{"formula": "tetragonal TiHg", "sg": "P4/nmm, no. 129", "xc": "MN15-L", "DOS within ~0.2 eV of EF [states/eV per atom]": 0.521, "mean carrier speed at the Fermi energy [10⁵ m/s]": 2.881, "spin polarization near EF [%]": 72.95, "largest local magnetic moment (spin contribution) [μ_B]": 1.540}
{"formula": "Cs3Ca2US6", "sg": "C2/m", "xc": "r²SCAN+rVV10", "energy above hull (E_hull) [meV atom⁻¹]": 0.0, "atomisation energy per atom [eV atom⁻¹]": 4.53, "density [g/cm3]": 4.31, "formation energy with SOC [eV atom⁻¹]": -1.936}
{"formula": "orthorhombic La5Ag2C2", "sg": "Pbam, no. 55", "xc": "DFT-r2SCAN", "worst-axis ρ0λ [×10⁻¹⁶ Ω m²]": 38.4, "transport spin polarization Pt [%]": -1}
{"formula": "monoclinic Y4GeTe4", "sg": "C2/m, no. 12", "xc": "r²SCAN+rVV10", "volume per atom [Å³/atom]": 31.2}
{"formula": "cubic F", "sg": "I-43m, no. 217", "xc": "DFT (LDA)", "calculated direct band gap [eV]": 1.625}
{"formula": "tetragonal Rb4FeSbCl12", "sg": "P4/mmm, no. 123", "xc": "r²SCAN+U+rVV10 shifted to the HSE06 gap", "long-wavelength limit of the optical refractive index n∞": 1.82, "clamped-ion dielectric permittivity ε(∞)": 3.33, "n at 589 nm": 2.00, "optical anisotropy Δn in the long-wavelength limit": 0.017, "Δn at 589 nm": 0.062, "direct absorption onset at α = 1 μm⁻¹ [eV]": 2.12}
{"formula": "orthorhombic BaAg2SiSe2Te2", "sg": "Fmm2, no. 42", "case": "(110) surface, 14.5 Å thick film", "xc": "DFT-HSE06", "calculated direct band gap [eV]": 1.932}
{"formula": "Hg6SiAs2Te2F6", "sg": "P3m1", "xc": "r²SCAN+rVV10", "density [g/cm3]": 6.96, "formation energy with respect to competing phases [meV atom⁻¹]": -7, "atomisation energy per atom [eV atom⁻¹]": 2.94}
{"formula": "rhombohedral Li4TaNb3O12", "sg": "R3, no. 146", "case": "Nb-on-Ta antisite", "xc": "r²SCAN with HSE06 band edges", "remark": "further charges may be stable", "number of unpaired electrons in the +4 charge state": 0.00, "number of unpaired electrons in the +3 charge state": 1, "number of unpaired electrons in the 0 charge state": 0.00}
{"formula": "monoclinic Mg2InGa3", "sg": "C2/c, no. 15", "xc": "DFT-r2SCAN", "real part of the dielectric function at 633 nm": -43, "absorptive part ε2 of the complex permittivity for 633 nm light": 22}
{"formula": "monoclinic Sr3MoO6", "sg": "P21/c, no. 14", "case": "Pm-on-Sr substitution, 2a site (0, 0, 0), most favorable growth conditions for the defect", "xc": "r²SCAN with HSE06 band edges", "remark": "further charges may be stable", "defect formation energy of the +1 charge state for EF at the valence band edge [eV]": -3.14, "defect formation energy of the 0 charge state for EF at the valence band edge [eV]": -0.10}
{"formula": "orthorhombic Mg5Zn", "sg": "Amm2, no. 38", "case": "biaxially strained by +2% in the (100) plane", "xc": "DFT-HSE06", "calculated VBM–CBM gap [eV]": 0.00}
{"formula": "rhombohedral Gd2Fe17", "sg": "R-3m", "xc": "DFT-r2SCAN", "Fermi-level DOS projected onto Gd 5d orbitals (per eV per Gd atom)": 0.29, "Fermi-level DOS projected onto Gd 4f orbitals (per eV per Gd atom)": 0.012, "Fermi-level DOS projected onto Fe 3d orbitals (per eV per Fe atom)": 0.39}
{"formula": "tetragonal Sr2RuAuN", "sg": "P4/mmm, no. 123", "xc": "DFT-r2SCAN", "visible transmittance T_vis at a film thickness of 10 nm [%]": 43, "spectral width of the indefinite-permittivity range [eV]": 0.00, "avg. Im ε_inter for λ from 800 to 2500 nm": 21}
{"formula": "CeMnON", "sg": "Pmc21", "xc": "DFT-r2SCAN", "enthalpy of formation [eV atom⁻¹]": -1.84}
{"formula": "cubic Ga4AsP3", "sg": "P-43m, no. 215", "xc": "HSE06+SOC", "intrinsic S at T = 900 K (DOS scattering model) [μV K⁻¹]": -610}
{"formula": "Ca5AgAl2", "sg": "I4/mcm", "xc": "DFT-r2SCAN", "closest Al–Al contact distance [angstrom]": 2.66, "closest Ca–Al contact distance [angstrom]": 3.19, "closest Ca–Ag contact distance [angstrom]": 3.41}
{"formula": "monoclinic C6H8O6", "sg": "P21, no. 4", "xc": "r²SCAN+rVV10", "hole effective mass along b [m0]": 3.8, "hole mass 14° off the ab-plane normal [m0]": 19}
{"formula": "monoclinic MgCdO2", "sg": "Cm, no. 8", "case": "Mg vacancy, 2a site (0, 0, 0), most favorable growth conditions for the defect", "xc": "r²SCAN with HSE06 band edges", "remark": "further charges may be stable", "defect formation energy of the +4 charge state for EF at the valence band edge [eV]": 4.18, "defect formation energy of the +2 charge state for EF at the valence band edge [eV]": 3.46, "defect formation energy of the +1 charge state for EF at the valence band edge [eV]": 4.15, "defect formation energy of the 0 charge state for EF at the valence band edge [eV]": 5.08, "defect formation energy of the -1 charge state for EF at the valence band edge [eV]": 5.44, "defect formation energy of the -2 charge state for EF at the valence band edge [eV]": 7.40}
{"formula": "tetragonal Ag2ZnBr4", "sg": "I-4, no. 82", "xc": "DFT-PBEsol", "B0 [GPa]": 16}
{"formula": "hexagonal MgAu2Ga", "sg": "P63/mmc, no. 194", "xc": "PBEsol+SOC", "electrical resistivity at 300 K [micro-ohm cm]": 9.2}
{"formula": "orthorhombic Y3O4Cl", "sg": "Cmcm, no. 63", "xc": "DFT-r2SCAN", "wavenumber of the most intense infrared band [1/cm]": 390, "highest infrared intensity among the vibrational modes [km/mol]": 1689, "sum of infrared (IR) band intensities [km/mol]": 5895, "largest ωLO among the polar modes [1/cm]": 647}
{"formula": "trigonal SrCa2O3", "sg": "P-3m1, no. 164", "case": "(10-12) surface", "xc": "DFT-r2SCAN", "surface electron affinity (semilocal DFT) [eV]": 0.20, "surface semilocal ionization energy [eV]": 4.16}
{"formula": "trigonal W3MoSe2S6", "sg": "P3m1, no. 156", "xc": "r²SCAN and r²SCAN+rVV10", "remark": "signs depend on the cell's orientation", "r33 (ionic) [pm/V]": 0.01, "r51 (ionic) [pm/V]": 0.00, "r13 (ionic) [pm/V]": 0.00, "r22 (ionic) [pm/V]": -0.01}